Computed values

When LiSrAlF6 (space group P21/c) is calculated with r²SCAN, the conduction-band effective mass 16° off the bc-plane normal is 0.61 m_0 and the me* perpendicular to that axis is 0.58 m_0.
When the Br_S defect in NbS3 (niobium trisulphide) (space group P2_1/c, monoclinic) (site 4e at 0.13 0.07 0.92) is calculated with r²SCAN+rVV10 with HSE06 band edges, the (+/0) level relative to the valence band maximum is 0.41 eV, the (+/0) level's depth below the conduction band minimum is 0.69 eV, the (0/-) level relative to the valence band maximum is 0.68 eV and the (0/-) level's depth below the conduction band minimum is 0.42 eV.
When ScCoGe (space group Pnma, orthorhombic) is calculated with HSE06, the volume is 16 Å³/atom.
When HfCu3S4 (space group P-43m, cubic) is calculated with r²SCAN, the volume is 21 Å³/atom.
We ran r²SCAN on SrCa2PdPt6B2 (space group R-3m, rhombohedral) and found that its g(EF) is 0.20 per eV per atom.
We ran r²SCAN on Nb6RhSb (space group Pm-3, cubic) and found that its computed E_gap with SO coupling is 0.00 eV.
When In2USnCl8 (space group P-1, triclinic) is calculated with r²SCAN+rVV10, the intralayer hole effective mass is 13 m_0, the valence-band density-of-states effective mass is 5.6 m_0, the hole effective density of states (Nv) at 300 K is 3.3e+20 cm^-3, the energy offset ΔE to the next same-spin valence band is 0.03 eV and the energy offset to the valence-band maximum of the other spin channel is 0.29 eV.
We ran r²SCAN+rVV10 on Hg3CdTe4 (space group P-43m) and found that its absorptive part of the interband relative permittivity at 3 eV is 7.1 and its absorptive part of the interband relative permittivity at 5 eV is 10.